First-principles data

cubic Al12AuSc4 (space group Im-3m, cubic) | r2SCAN meta-GGA | Sc 3d partial density of states at the Fermi level per eV per Sc atom 0.65 | Au 5d partial density of states at the Fermi level per eV per Au atom 0.072 | Al 3p partial density of states at the Fermi level per eV per Al atom 0.17
triclinic GaCo4Fe7 (space group P-1, triclinic) | r2SCAN meta-GGA | Fe 3d partial density of states at the Fermi level per eV per Fe atom 0.37 | Co 3d partial density of states at the Fermi level per eV per Co atom 0.34 | Ga 4s partial density of states at the Fermi level per eV per Ga atom 0.053 | Ga 4p partial density of states at the Fermi level per eV per Ga atom 0.24
AgZnAl2 (space group P2/m) | r2SCAN meta-GGA | Ag 4d partial density of states at the Fermi level per eV per Ag atom 0.059 | Zn 3d partial density of states at the Fermi level per eV per Zn atom 0.011 | Al 3p partial density of states at the Fermi level per eV per Al atom 0.26
Eu2Rh3Ga9 (space group Cmcm) | r2SCAN meta-GGA | Eu 5d partial density of states at the Fermi level per eV per Eu atom 0.55 | Eu 4f partial density of states at the Fermi level per eV per Eu atom 1.12 | Rh 4d partial density of states at the Fermi level per eV per Rh atom 0.42 | Ga 4s partial density of states at the Fermi level per eV per Ga atom 0.033 | Ga 4p partial density of states at the Fermi level per eV per Ga atom 0.26
monoclinic Y6Ge2AsTe3 (space group C2/m, monoclinic) | r²SCAN+rVV10 | Te 5p partial density of states at the Fermi level per eV per Te atom 0.046
tetragonal GaNi3Y2Ge4 (space group P-4m2, tetragonal) | r2SCAN meta-GGA | Y 4d partial density of states at the Fermi level per eV per Y atom 0.40 | Ni 3d partial density of states at the Fermi level per eV per Ni atom 0.42 | Ga 4s partial density of states at the Fermi level per eV per Ga atom 0.032 | Ga 4p partial density of states at the Fermi level per eV per Ga atom 0.12 | Ge 4s partial density of states at the Fermi level per eV per Ge atom 0.051 | Ge 4p partial density of states at the Fermi level per eV per Ge atom 0.23
monoclinic Ac2Ca3Sb3O14 (space group C2/m, monoclinic) | r2SCAN meta-GGA | Ca 3d partial density of states at the Fermi level per eV per Ca atom 0.038 | Ac 6d partial density of states at the Fermi level per eV per Ac atom 0.029 | Ac 5f partial density of states at the Fermi level per eV per Ac atom 0.045 | Sb 5s partial density of states at the Fermi level per eV per Sb atom 0.001 | Sb 5p partial density of states at the Fermi level per eV per Sb atom 0.002 | O 2p partial density of states at the Fermi level per eV per O atom 0.32
YNbNi (space group Pmmn) | r2SCAN meta-GGA | Y 4d partial density of states at the Fermi level per eV per Y atom 0.60 | Nb 4d partial density of states at the Fermi level per eV per Nb atom 0.91 | Ni 3d partial density of states at the Fermi level per eV per Ni atom 0.31
orthorhombic AlLuSi (space group Cmcm, orthorhombic) | r2SCAN meta-GGA | Lu 5d partial density of states at the Fermi level per eV per Lu atom 0.38 | Lu 4f partial density of states at the Fermi level per eV per Lu atom 0.003 | Al 3p partial density of states at the Fermi level per eV per Al atom 0.090 | Si 3p partial density of states at the Fermi level per eV per Si atom 0.21
Sc3IrAu2 (space group P4/mmm) | r2SCAN meta-GGA | Sc 3d partial density of states at the Fermi level per eV per Sc atom 0.57 | Ir 5d partial density of states at the Fermi level per eV per Ir atom 0.73 | Au 5d partial density of states at the Fermi level per eV per Au atom 0.087
tetragonal ordered CaIr2Ge1.5Si0.5 (space group P-4m2, tetragonal) | r2SCAN meta-GGA | Ca 3d partial density of states at the Fermi level per eV per Ca atom 0.29 | Ir 5d partial density of states at the Fermi level per eV per Ir atom 0.39 | Ge 4s partial density of states at the Fermi level per eV per Ge atom 0.052 | Ge 4p partial density of states at the Fermi level per eV per Ge atom 0.29 | Si 3p partial density of states at the Fermi level per eV per Si atom 0.41
Ti3Fe2Co (space group P-3m1) | r2SCAN meta-GGA | Ti 3d partial density of states at the Fermi level per eV per Ti atom 0.30 | Fe 3d partial density of states at the Fermi level per eV per Fe atom 0.34 | Co 3d partial density of states at the Fermi level per eV per Co atom 0.19
orthorhombic Fe2Sc3Si3 (space group Cmcm, orthorhombic) | r2SCAN meta-GGA | Sc 3d partial density of states at the Fermi level per eV per Sc atom 0.38 | Fe 3d partial density of states at the Fermi level per eV per Fe atom 0.57 | Si 3p partial density of states at the Fermi level per eV per Si atom 0.091
HfZrP2 (space group P-3m1) | r2SCAN meta-GGA | Hf 5d partial density of states at the Fermi level per eV per Hf atom 0.47 | Zr 4d partial density of states at the Fermi level per eV per Zr atom 0.52 | P 3p partial density of states at the Fermi level per eV per P atom 0.049
tetragonal Sn4Cu9Ba (space group I4/mcm, tetragonal) | r2SCAN meta-GGA | Ba 5d partial density of states at the Fermi level per eV per Ba atom 0.37 | Cu 3d partial density of states at the Fermi level per eV per Cu atom 0.052 | Sn 5s partial density of states at the Fermi level per eV per Sn atom 0.019 | Sn 5p partial density of states at the Fermi level per eV per Sn atom 0.22
tetragonal PtPd4Fe4 (space group I4/mmm, tetragonal) | r2SCAN meta-GGA | Fe 3d partial density of states at the Fermi level per eV per Fe atom 1.07 | Pd 4d partial density of states at the Fermi level per eV per Pd atom 0.29 | Pt 5d partial density of states at the Fermi level per eV per Pt atom 0.38
tetragonal Al2Mg9La (space group I4_1/amd, tetragonal) | r2SCAN meta-GGA | La 5d partial density of states at the Fermi level per eV per La atom 1.72 | La 4f partial density of states at the Fermi level per eV per La atom 0.14 | Al 3p partial density of states at the Fermi level per eV per Al atom 0.44
trigonal Pd2ZrSrSb2 (space group P-3m1, trigonal) | r2SCAN meta-GGA | Sr 4d partial density of states at the Fermi level per eV per Sr atom 0.29 | Zr 4d partial density of states at the Fermi level per eV per Zr atom 1.45 | Pd 4d partial density of states at the Fermi level per eV per Pd atom 0.26 | Sb 5s partial density of states at the Fermi level per eV per Sb atom 0.012 | Sb 5p partial density of states at the Fermi level per eV per Sb atom 0.20
tetragonal Ga3Cu4PdLa2 (space group P-4m2, tetragonal) | r2SCAN meta-GGA | La 5d partial density of states at the Fermi level per eV per La atom 0.90 | La 4f partial density of states at the Fermi level per eV per La atom 0.11 | Pd 4d partial density of states at the Fermi level per eV per Pd atom 0.27 | Cu 3d partial density of states at the Fermi level per eV per Cu atom 0.15 | Ga 4s partial density of states at the Fermi level per eV per Ga atom 0.055 | Ga 4p partial density of states at the Fermi level per eV per Ga atom 0.77
orthorhombic VPdTe2 (space group Pmna, orthorhombic) | r²SCAN+rVV10 | Pd 4d partial density of states at the Fermi level per eV per Pd atom 0.20 | V 3d partial density of states at the Fermi level per eV per V atom 0.66 | Te 5s partial density of states at the Fermi level per eV per Te atom 0.008 | Te 5p partial density of states at the Fermi level per eV per Te atom 0.25
tetragonal ordered BaMg0.5Zn0.5 (space group P4/mmm, tetragonal) | r2SCAN meta-GGA | Ba 5d partial density of states at the Fermi level per eV per Ba atom 0.92 | Zn 3d partial density of states at the Fermi level per eV per Zn atom 0.005
rhombohedral Pt8NiLa2Ca (space group R-3m, rhombohedral) | r2SCAN meta-GGA | Ca 3d partial density of states at the Fermi level per eV per Ca atom 0.17 | La 5d partial density of states at the Fermi level per eV per La atom 0.28 | La 4f partial density of states at the Fermi level per eV per La atom 0.039 | Ni 3d partial density of states at the Fermi level per eV per Ni atom 0.76 | Pt 5d partial density of states at the Fermi level per eV per Pt atom 0.47
MnFeAl (space group P4/nmm) | r2SCAN meta-GGA | Mn 3d partial density of states at the Fermi level per eV per Mn atom 0.54 | Fe 3d partial density of states at the Fermi level per eV per Fe atom 0.52 | Al 3p partial density of states at the Fermi level per eV per Al atom 0.23
Nb2IrPd (space group P4/mmm) | r2SCAN meta-GGA | Nb 4d partial density of states at the Fermi level per eV per Nb atom 1.05 | Ir 5d partial density of states at the Fermi level per eV per Ir atom 0.40 | Pd 4d partial density of states at the Fermi level per eV per Pd atom 0.21
VFePt2 (space group P4/mmm) | r2SCAN meta-GGA | V 3d partial density of states at the Fermi level per eV per V atom 1.04 | Fe 3d partial density of states at the Fermi level per eV per Fe atom 0.54 | Pt 5d partial density of states at the Fermi level per eV per Pt atom 0.23
cubic Cr4GaTe8 (space group F-43m, cubic) | r²SCAN+rVV10 | Ga 4s partial density of states at the Fermi level per eV per Ga atom 0.012 | Ga 4p partial density of states at the Fermi level per eV per Ga atom 0.037 | Cr 3d partial density of states at the Fermi level per eV per Cr atom 0.27 | Te 5s partial density of states at the Fermi level per eV per Te atom 0.006 | Te 5p partial density of states at the Fermi level per eV per Te atom 0.44
ErV2Ga4 (space group I4/mmm) | r2SCAN meta-GGA | Er 5d partial density of states at the Fermi level per eV per Er atom 0.83 | V 3d partial density of states at the Fermi level per eV per V atom 0.77 | Ga 4s partial density of states at the Fermi level per eV per Ga atom 0.025 | Ga 4p partial density of states at the Fermi level per eV per Ga atom 0.19
Cr2GaC (space group R3m) | r2SCAN meta-GGA | Cr 3d partial density of states at the Fermi level per eV per Cr atom 0.76 | Ga 4s partial density of states at the Fermi level per eV per Ga atom 0.027 | Ga 4p partial density of states at the Fermi level per eV per Ga atom 0.099 | C 2p partial density of states at the Fermi level per eV per C atom 0.10
monoclinic In3RuY6 (space group P2_1/m, monoclinic) | r2SCAN meta-GGA | Y 4d partial density of states at the Fermi level per eV per Y atom 0.61 | Ru 4d partial density of states at the Fermi level per eV per Ru atom 0.24 | In 5s partial density of states at the Fermi level per eV per In atom 0.030 | In 5p partial density of states at the Fermi level per eV per In atom 0.26
ScRh2Cu (space group P4/mmm) | r2SCAN meta-GGA | Sc 3d partial density of states at the Fermi level per eV per Sc atom 0.37 | Rh 4d partial density of states at the Fermi level per eV per Rh atom 1.29 | Cu 3d partial density of states at the Fermi level per eV per Cu atom 0.43
SrLaGe2 (space group Pmc21) | r2SCAN meta-GGA | Sr 4d partial density of states at the Fermi level per eV per Sr atom 0.50 | La 5d partial density of states at the Fermi level per eV per La atom 0.78 | La 4f partial density of states at the Fermi level per eV per La atom 0.093 | Ge 4s partial density of states at the Fermi level per eV per Ge atom 0.038 | Ge 4p partial density of states at the Fermi level per eV per Ge atom 0.21
Sc2RhIrIn4 (space group Amm2) | r2SCAN meta-GGA | Sc 3d partial density of states at the Fermi level per eV per Sc atom 0.63 | Rh 4d partial density of states at the Fermi level per eV per Rh atom 0.34 | Ir 5d partial density of states at the Fermi level per eV per Ir atom 0.35 | In 5s partial density of states at the Fermi level per eV per In atom 0.043 | In 5p partial density of states at the Fermi level per eV per In atom 0.35